Within r²SCAN+rVV10, Ti2AlN (0001)/Li (100) is found to have an interface separation energy of 2.03 J m-2, a shortest nearest-neighbour distance across the interface of 2.80 Å and a CPD of 1.86 eV.
Within r²SCAN+rVV10, CrB (021)/CaNb2O6 (110) (remark: this method failed a lab check: work of separation) is found to have an interface separation energy of 2.80 J m-2.
the YOF (0001) (rhombohedral oxyfluoride structure)/Cr (110) interface was studied in r²SCAN+rVV10 (remark: this method failed a lab check: a work of adhesion's change between two substrates), where its work of interfacial separation per unit area equals 0.65 J m-2, its work of adhesion (capped at twice the metal surface energy) equals 0.65 J m-2 and its wetting angle θ equals 142 degrees.
Within r²SCAN+rVV10, I41/amd Sn(100) on Cmcm CaAg(111), fit 3 is found to have an interface separation energy of 1.50 J m-2, a shortest nearest-neighbour distance across the interface of 2.85 Å and a CPD of 0.784 eV.
Within r²SCAN+rVV10, I41md TaP(103) on I41md NbP(103) is found to have an interface separation energy of 2.68 J m-2, a shortest nearest-neighbour distance across the interface of 2.54 Å and a CPD of -0.02 eV.
Ru (0001)/Re (0001) was studied in r²SCAN+rVV10, where its interface separation energy equals 6.54 J m-2, its shortest nearest-neighbour distance across the interface equals 2.67 Å and its CPD equals -0.0421 eV.
Within r²SCAN+rVV10, As2O5 (100)/AlSb (100) is found to have an interface separation energy of 2.48 J m-2, a shortest nearest-neighbour distance across the interface of 1.78 Å and a potential step due to the interface dipole of 1.05 eV.
I-42d ZnSiAs2(110) on P-4m2 Ga2AsP(100) [zincblende (110)] was studied in r²SCAN+rVV10, where its interface separation work (W_sep) equals 1.90 J m-2, its smallest atom-to-atom distance between the two slabs equals 2.29 Å and its interface dipole barrier equals 0.03 eV.
Within r²SCAN+rVV10, Pm-3m Mg3NF3(100) on R-3m Sb2Te2Se(0001) is found to have an interface separation energy of 0.34 J m-2, a shortest nearest-neighbour distance across the interface of 3.34 Å and a potential step due to the interface dipole of -0.34 eV.
Within r²SCAN+rVV10, P-3m1 Ni2In3(0001) on P63/mmc WSe2(0001) (remark: this method failed a lab check: work of separation) is found to have an interface separation energy of 0.43 J m-2.
Within r²SCAN+rVV10, W5Si3 (110)/Ag (110) is found to have an interface separation energy of 2.59 J m-2, a shortest nearest-neighbour distance across the interface of 2.65 Å and a CPD of 0.367 eV.
FeAs2 (010)/Cu2MgSiS4 (110) was studied in r²SCAN+rVV10, where its interface separation energy equals 0.72 J m-2, its shortest nearest-neighbour distance across the interface equals 2.34 Å and its potential step due to the interface dipole equals 0.16 eV.
Within r²SCAN+rVV10, Mo2GaC (0001)/monoclinic HfZrO4 (001) [ferroelectric hafnia (100)] (remark: this method failed a lab check: work of separation) is found to have an interface separation energy of 2.33 J m-2.
Im-3m Nb(110) on P63/mmc BN(0001) was studied in r²SCAN+rVV10 (remark: this method failed a lab check: work of separation), where its interface separation energy equals 0.493 J m-2.
Within r²SCAN+rVV10, BaTe2 (101)/Cu2CdSiS4 (110) is found to have an interface separation energy of 0.530 J m-2, a shortest nearest-neighbour distance across the interface of 2.61 Å and a potential step due to the interface dipole of -0.445 eV.
PrCd (110)/Ag2SiO3 (001) was studied in r²SCAN+rVV10 (remark: this method failed a lab check: work of separation), where its interface separation energy equals 3.11 J m-2.